First-principles data

When PtSi3As2 (space group P1) is calculated with DFT (r2SCAN) (remark: signs depend on the cell's orientation), the ionic contribution to the clamped EO tensor element r12 is -0.01 pm/V, the ionic contribution to the clamped EO tensor element r61 is -0.02 pm/V, the ionic contribution to the clamped EO tensor element r21 is 0.09 pm/V, the ionic contribution to the clamped EO tensor element r62 is -0.07 pm/V, the ionic contribution to the clamped EO tensor element r52 is -0.01 pm/V and the ionic contribution to the clamped EO tensor element r41 is -0.06 pm/V.